Calculated properties

DFT (r2SCAN) gives CaLa<sub>3</sub>N [No. 221] a total spin moment per formula unit of 0.00 μB.